Zn3BiI3 (space group Pm) by DFT (PBEsol) -> volume of the conventional unit cell (Z = 1) 241.8 Å³
BaPbTi2O6 (space group R3m) by DFT (r2SCAN) -> volume of the conventional unit cell (hexagonal axes, 30 atoms) 383.7 Å³
ZrHfTiO (space group Immm) by BLYP -> volume of the conventional unit cell (16 atoms) 268.2 Å³
Ti3Cd2C2 (space group R-3m) by SCAN -> volume of the conventional unit cell (hexagonal axes, 21 atoms) 299.0 Å³, volume per atom 14.24 Å³
ZrTaVIr3Sn2Bi (space group Cm) by DFT (r2SCAN) -> volume of the conventional unit cell 363.8 Å³, number of formula units Z 2, volume per atom 20.21 Å³
Zr5Cu3 (space group P4/mmm) by BEEF-vdW -> volume of the conventional unit cell (8 atoms) 153.4 Å³, volume per atom 19.17 Å³
HfZrTiN3 (space group C2) by vdW-DF-cx -> volume of the conventional unit cell 132.8 Å³, number of formula units Z 2, volume per atom 11.06 Å³
Mg2Pb2SSe3 (space group P3m1) by MS1 -> volume of the conventional unit cell 250.9 Å³, number of atoms in the cell 8, volume per atom 31.37 Å³
Co3B (space group I-4) by DFT (r2SCAN) -> volume of the conventional unit cell (32 atoms) 293.8 Å³, volume per atom 9.180 Å³
SrBiCoTiO6 (space group P4mm) by DFT (r2SCAN) -> volume of the conventional unit cell (Z = 2) 259.6 Å³, volume per atom 12.98 Å³
Li2Co3NbO8 (space group R-3m) by MACE-MPA-0 (machine-learned potential) -> volume of the conventional unit cell (hexagonal axes) 430.0 Å³, number of formula units Z 3
PtAg2Cu4 (space group R3m) by MACE-MPA-0 (machine-learned potential) -> volume of the conventional unit cell (hexagonal axes) 302.6 Å³, number of formula units Z 3
Nb2C (space group Pnnm) by DFT (r2SCAN) -> volume of the conventional unit cell (Z = 2) 84.00 Å³
Sc7Ge2Te2 (space group Imm2) by r²SCAN+rVV10 -> volume of the conventional unit cell (22 atoms) 488.4 Å³
Ca4Zn3Ga (space group R-3m) by DFT (r2SCAN) -> volume of the conventional unit cell (hexagonal axes, 24 atoms) 584.9 Å³
Ga3UI7 (space group Cm) by r²SCAN+U -> volume of the conventional unit cell (22 atoms) 963.2 Å³, volume per atom 43.78 Å³